DFT results

With r2SCAN shifted to the HSE06 gap, we obtain for yttrium gold oxide (YAuO₃) in Pbcm a refractive index at long wavelengths of 2.24, an electronic permittivity of 5.04, a refractive index at 589 nm of 2.33, a birefringence at long wavelengths of 0.303, a birefringence at 589 nm of 0.351 and a Abbe number of 20.
With SevenNet-0 (machine-learned potential), we obtain for thallium scandium fluoride (TlScF₆) in R3̄ (remark: doubtful: it relaxed to a cell whose proportions differ from the given one's by over 8%) a formation energy of -2.85 eV/atom.